{"compound": "SrNiZn3", "space_group": "Pm-3m", "method": "r²SCAN", "real part of the dielectric constant at a wavelength of 633 nm": 8.1, "imaginary part of the dielectric function at 633 nm": 13}
{"compound": "Nd2Cu2Cd", "space_group": "P4/mbm", "method": "r²SCAN", "real part of the dielectric constant at a wavelength of 633 nm": -3.5, "imaginary part of the dielectric function at 633 nm": 12}
{"compound": "Fe3Co4Ga", "space_group": "P4/mmm", "method": "r²SCAN", "real part of the dielectric constant at a wavelength of 633 nm": -2.8, "imaginary part of the dielectric function at 633 nm": 26}
{"compound": "URh3B", "space_group": "Pm-3m", "method": "r²SCAN", "real part of the dielectric constant at a wavelength of 633 nm": 6.7, "imaginary part of the dielectric function at 633 nm": 24}